Calculated properties

formula & space group & case & method & result & measured \\
\hline
zirconium tin oxide ZrSnO$_{4}$ & No. 88 & conduction-band electrons & HSE06 + SOC & Seebeck coefficient S at T = 900 K and doping concentration 1e+18 cm⁻³ -557 μV K⁻¹; Seebeck coefficient S at T = 900 K and doping concentration 1e+19 cm⁻³ -361 μV K⁻¹; Seebeck coefficient S at T = 900 K and doping concentration 1e+20 cm⁻³ -180 μV K⁻¹; Seebeck coefficient S at T = 900 K and doping concentration 1e+21 cm⁻³ -94 μV K⁻¹ & - \\
CuNaKP$_{2}$O$_{7}$ & No. 14 & - & DFT-HSE06 & calculated band gap 4.36 eV & - \\
Ni-Pt compound Ni$_{7}$Pt$_{3}$ & No. 12 & - & DFT-r2SCAN & calculated band gap 0.00 eV & - \\
Nb$_{2}$HfCN$_{2}$ & No. 107 & - & MACE-MPA-0 (machine-learned potential) & average volume per atom 11.4 A^3/atom & - \\
titanium tantalum oxide Ti$_{5}$TaO$_{12}$ & No. 12 & (11$\bar{1}$) surface, terminated by 3 O, with Ti$_{2}$Ta beneath & DFT-r2SCAN & WF 4.90 eV & - \\
Mn-Pt compound MnPt$_{3}$ & No. 194 & - & r2SCAN + SOC & magnetocrystalline anisotropy constant 1.55 MJ/m³; magnetocrystalline anisotropy energy 0.58 meV per magnetic atom; anisotropy field 4.7 T; magnetic hardness parameter κ 1.67; upper bound on (BH)_max 139 kJ/m³; spin magnetization 0.84 T & MnPt3 (Cu3Au (L1_2) type, Pm-3m): saturation magnetisation = 0.804 T (80 K) \\
yttrium beryllium tantalum oxide YBeTaO$_{5}$ & No. 15 & - & r2SCANh & calculated minimum direct band gap 5.20 eV; calculated band gap in the presence of spin-orbit coupling 5.15 eV; crystal density 6.57 g/cm^3; energy above the lowest-energy combination of other phases 102 meV per atom & - \\
Mg3CdTe4 & P-43m & - & strained cells' levels (r2SCAN, without spin-orbit coupling) & electron DP constant 2.8 eV & - \\